First-principles data

When Co3Ga2Ge [Cmmm] is calculated with PBEsol, the current-weighted MFP at room temperature is 19 nm.